vdW-DF2 run on Al3CuPd4 [P4/mmm] finished: conventional cell volume (8 atoms) = 125.0 Å³
PBE+D3(BJ) run on ReTaS2Se2 [P3m1] finished: conventional cell volume (6 atoms) = 113.7 Å³
DFT-PBEsol run on PbSi3C2Ge2 [P3m1] finished: conventional cell volume = 128.5 Å³, number of atoms in the cell = 8
DFT-PBEsol run on AgSrSi3 [I4mm] finished: conventional cell volume = 192.2 Å³, number of atoms in the cell = 10